DFT (r2SCAN) run on ScYP2 (space group R-3m, rhombohedral) finished: entropy at 298.15 K = 103.04 J/(mol K)
r2SCAN+rVV10 run on a-Al0.39B0.32Si0.29O0.67N0.65 (remark: a learned potential made the glass) finished: vibrational entropy at 300 K = 1.34 k_B per atom, zero-point energy (ZPE) = 111 meV per atom
r2SCAN+rVV10 run on Rb3K2AuBi2 (space group R-3m) finished: constant-volume heat capacity at 50 K = 140.8 J/(mol K), constant-volume heat capacity at 100 K = 180.0 J/(mol K), constant-volume heat capacity at 200 K = 194.4 J/(mol K), constant-volume heat capacity at 298 K = 196.8 J/(mol K), constant-volume heat capacity at 600 K = 199.2 J/(mol K), constant-volume heat capacity at 1000 K = 199.2 J/(mol K)
DFT (PBEsol) run on GaIn3Sb4 (space group I-42m, tetragonal) finished: lowest q = 0 optical phonon frequency ν_opt (minus sign if imaginary) = 38.06 cm⁻¹, average linear CTE at 300 K = 4.978 ppm/°C, Grüneisen γ(300 K) = 0.551, constant-pressure heat capacity (Cp) at 300 K = 193.28 J/(mol K), entropy at 298.15 K = 346.00 J/(mol K)